formula  symmetry  functional  bulk modulus B [GPa]
ZnSiN$_{2}$  R3m  vdW-DF  152